Calculated properties

Task: estimate the r²SCAN result for Ca₄SbBr₅ in #12.
Answer: volume of the unit cell (Z = 2) 671.3 Å³ and volume per atom 33.57 Å³

Task: estimate the r²SCAN result for Na₆Tl₃In in #11.
Answer: cell volume 557.4 Å³ and number of atoms in the cell 20